compound  space group  system  method  result
La2MgRh3P4  P-4m2  -  DFT (r2SCAN)  Drude plasma frequency 3.94 eV; Fermi-surface rms average of v_F 5.59 ×10⁵ m/s; bulk resistivity × electron mean free path 18.5 ×10⁻¹⁶ Ω m²; smallest intraband plasma frequency 2.50 eV; ω_p,max 4.49 eV; product of resistivity and electron mean free path along the most favourable axis 14.5 ×10⁻¹⁶ Ω m²
HfFe4Ag  F-43m  -  DFT (r2SCAN)  Drude plasma frequency 3.52 eV; Fermi-surface rms average of v_F 4.72 ×10⁵ m/s; bulk resistivity × electron mean free path 21.3 ×10⁻¹⁶ Ω m²; degree of transport spin polarisation 68 %
CrSbO2F6  P-1  -  r2SCAN+U+rVV10  EFG tensor eigenvalue V_zz for Cr -7.34 ×10²¹ V/m²; chromium electric field gradient (EFG) asymmetry parameter 0.07; magnitude of the Cr quadrupole coupling constant 26.6 MHz; frequency of the uppermost Cr NQR line 13.3 MHz; EFG tensor eigenvalue V_zz for Sb 6.31 ×10²¹ V/m²; antimony electric field gradient (EFG) asymmetry parameter 0.94
(10-10)-oriented Pd6SiSb2 surface  P-62m  thickness t = 12.1 Å  hybrid DFT (HSE06)  vacuum work function 4.7 eV
Rb2Au2PaTe4  C2/m  -  r2SCAN+rVV10 shifted to the HSE06 gap  calculated E_onset − E_g 0.26 eV; direct-transition absorption onset at α = 10 × 10⁴ cm⁻¹ 2.53 eV; direct absorption coefficient at 589 nm 3.3 per μm; ideal solar cell efficiency η (thickness L = 0.5 μm, direct absorption) 23.6 %
TiNbMo4  Cmmm  -  DFT (r2SCAN)  elastic stiffness C11 353 GPa; elastic stiffness C12 138 GPa; elastic stiffness C13 192 GPa; elastic stiffness C22 367 GPa; elastic stiffness C23 136 GPa; elastic stiffness C33 351 GPa
MgNiIr2  C2/m  -  DFT (r2SCAN)  Curie temp. 259 K; MFA critical temperature T_c 356 K; Curie–Weiss θ 356 K; magnon bandwidth W 259 meV
HgYOSe  C2  -  r2SCAN0  calculated VBM–CBM gap 3.0 eV